crystal & symmetry & system & theory & remark & result \\
\hline
TcAl₆ & Cmcm & - & r²SCAN & - & Tc 4d PDOS at EF (states/eV/Tc atom) 0.38; Al 3p PDOS at EF (states/eV/Al atom) 0.13 \\
La₂FeSbO₇ & Imma & - & r2SCAN+U & - & modulus of the Fe atomic spin moment with SO coupling 4.04 μB \\
Ti₄CuTe₈ & F4̄3m & - & r²SCAN & - & volume per atom 27.2 Å³ per atom \\
RhPdCuSn & F4̄3m & - & r²SCAN & - & number of electrons in occupied 5s states per Sn atom 1.3; centre of gravity of the occupied Sn 5s states with respect to the Fermi energy -8.73 eV; number of electrons in occupied 5p states per Sn atom 2.7; centre of gravity of the occupied Sn 5p states with respect to the Fermi energy -4.43 eV \\
Fe₂P & P6̄2m & (213̄1) face & r²SCAN & - & surface energy per unit area 1.59 J/m² \\
HfPd₉Cu₂ & P4/mmm & - & r²SCAN & - & rigidity modulus 56.5 GPa; Young's modulus 153 GPa; Poisson's coefficient ν 0.36; mass density 11.8 g/cc; hydrostatic bulk modulus 179 GPa; universal elastic anisotropy (AU) 1.4 \\
La substituting for Ni at the NiSi(100)/Si(111) interface & - & impurity sheet density 0.65×10¹⁴ cm⁻² & r²SCAN & another sort of site lies lower; an idealized interface; this method failed its lab check & n-type SBH modulation by the interfacial dopant, relative to the undoped contact 0.02 eV \\
Pd₁₃Au₃ & Amm2 & - & HSE06 & - & near-Fermi-level density of states (DOS, window half-width ≈ 0.4 eV) 1.026 states/eV per atom \\